Formula & Space group & Functional & Sommerfeld coefficient [mJ/(mol K²)] & measured \\
\hline
Hf2Rh & I4/mcm & PBEsol+DMFT & 8.682 & Hf2Rh (Ti2Ni type, Fd-3m): Sommerfeld coefficient 8.16 mJ/(mol K²) (as-cast, low-temperature specific heat) \\